formula & space group & method & volume of the conventional unit cell [Å³] & number of atoms in the cell \\
\hline
ordered Sn$_{0.25}$Si$_{0.75}$ & P3m1, trigonal & GFN1-xTB (tight binding) & 290.3 & 12 \\